ZnK4PAs [R3m]; MACE-MPA-0 (machine-learned potential); unit cell volume (hexagonal axes, Z = 3): 750.3 Å³; volume per atom: 35.73 Å³
ordered Al2Hf0.5Zr0.5O5 [Amm2]; DFT (r2SCAN); unit cell volume: 353.7 Å³; number of atoms in the cell: 32